Computed values

Formula, Symmetry, System, Method, Remark, Result
film of P63/mmc Zr3Al3C5(0001) on Pmmn RuB2(001), -, -, r2SCAN+rVV10, -, ideal work of separation (W_sep) 3.47 J m⁻²; shortest interatomic distance across the interface 2.28 Å; ΔΦ (Zr3Al3C5 relative to RuB2) -0.797 eV
double perovskite YbSr2SbO6, -, at a temperature of 300 K, r²SCAN, -, a-axis lattice thermal conductivity 3.6 W/m·K; κL along b 3.4 W/m·K; κph ∥ c 3.5 W/m·K
amorphous HfO2, -, interstitial Al, HSE, this method failed its lab check; a learned potential made the glass, "σ[ε(+3/+2)] over sites, level referenced to the VBM 0.38 eV; σ[ε(+2/+1)] over sites, level referenced to the VBM 0.22 eV; σ[ε(+3/+1)] over sites, level referenced to the VBM 0.26 eV"
cubic Zn2Rh6B, Fm-3m, -, r²SCAN, -, volume-normalized absorption cross section of a small nanosphere in water (400–700 nm) 18 μm²/μm³; volume-normalized absorption cross section of a small nanosphere in water (700–1350 nm) 2.5 μm²/μm³
trigonal PaPb2Cs3O6, P-3m1, -, HSE, -, calculated energy gap 3.69 eV
zircon-type ScAsO4, I41/amd, -, r²SCAN, -, enthalpy of formation -2.47 eV atom⁻¹
tetragonal SnIn2ZnAs4, I-42m, at a temperature of 300 K, r2SCAN+rVV10, -, κph 17 W/m·K; isotopically pure κph 17 W/m·K; lattice thermal conductivity of a polycrystal with 100 nm grains 5.7 W/m·K; lattice heat diffusivity 11 mm²/s; volumetric specific heat at constant volume 1.48 MJ/(m³ K); mode-heat-capacity-weighted average anharmonic linewidth as a percentage of frequency 1.2
monoclinic IrGe2, C2/m, -, r²SCAN, -, avg. Bader charge (Ir) -0.89 e; avg. Bader charge (Ge) 0.44 e